When Mn₆PbBa₇O₂₀ [Cm] (temperature: 300) is calculated with HSE06 hybrid DFT (remark: without scattering by spins), the lattice thermal conductivity in its best direction at 300 K by the Boltzmann equation in HSE06 is 1.98 W/(m K), the mean lattice thermal conductivity with one isotope of each element at 300 K by the Boltzmann equation in HSE06 is 1.42 W/(m K), the lattice thermal conductivity along a at 300 K by the Boltzmann equation in HSE06 is 0.81 W/(m K), the lattice thermal conductivity along b at 300 K by the Boltzmann equation in HSE06 is 1.98 W/(m K) and the lattice thermal conductivity along c at 300 K by the Boltzmann equation in HSE06 is 1.47 W/(m K).